First-principles data

Crystal & Symmetry & Theory & Interband ε2 (0.5 eV) & Interband ε2 (0.75 eV) & Interband ε2 (1 eV) & Interband ε2 (1.25 eV) & Interband ε2 (1.5 eV) & Interband ε2 (2 eV) \\
\hline
Fe$_4$Al$_3$ & I4/mmm, no. 139 & r2SCAN & 71 & 59 & 46 & 36 & 32 & 18 \\